First-principles data

W2RuC (space group P63/mmc) was studied in r2SCAN meta-GGA, where its density equals 15.46 g/cm³, its energy above competing phases equals 203 meV/atom, its cohesive energy equals 7.36 eV/atom and its states at Fermi level equals 0.46 per eV per atom.
Within r2SCAN+rVV10, orthorhombic LaScO₃ (space group No. 62) is found to have a density of 5.83 g/cm³, an energy above competing phases of -72 meV/atom and a cohesive energy of 7.28 eV/atom. In the lab, it shows a density of 5.786 g/cm³ (perovskite, from unit-cell volume).
Cu3ZnO4 (space group Fm-3m) was studied in r2SCAN meta-GGA, where its density equals 5.78 g/cm³, its energy above competing phases equals 278 meV/atom, its cohesive energy equals 3.77 eV/atom and its states at Fermi level equals 0.15 per eV per atom.
V₂GeC MAX phase (non-spin-polarized) was studied in r2SCAN meta-GGA, where its density equals 6.60 g/cm³, its cohesive energy equals 5.75 eV/atom and its states at Fermi level equals 0.621 per eV per atom. In the lab, V2GeC (P63/mmc) shows a density of 6.49 g/cm³ (theoretical density from lattice parameters).
Ca₂MgO₃ (space group No. 164) was studied in HSE06 hybrid DFT, where its density equals 3.444 g/cm³, its mean distance to the nearest neighbour equals 2.284 Å, its lattice constant a equals 3.258 Å, its lattice constant c equals 7.996 Å and its mean distance from the Mg site to its 6 nearest neighbours equals 2.217 Å.
a-Zn–In–Al–O (23.7 at.% Zn, 15.2 at.% In, 5.8 at.% Al and 55.3 at.% O) was studied in r2SCAN+rVV10 (remark: a learned potential made the glass), where its density equals 5.77 g/cm³.
SrMg₄S₅ (space group No. 12) was studied in r2SCAN meta-GGA, where its density equals 2.923 g/cm³, its mean distance to the nearest neighbour equals 2.590 Å, its lattice constant a equals 12.60 Å, its lattice constant b equals 3.793 Å, its lattice constant c equals 9.411 Å and its β of the conventional cell equals 119.3 °.
RbIrSe₂ (space group No. 164) was studied in r2SCAN meta-GGA, where its density equals 7.385 g/cm³, its mean distance to the nearest neighbour equals 2.755 Å, its lattice constant a equals 3.880 Å, its lattice constant c equals 7.512 Å and its mean distance from the Rb site to its 8 nearest neighbours equals 3.490 Å.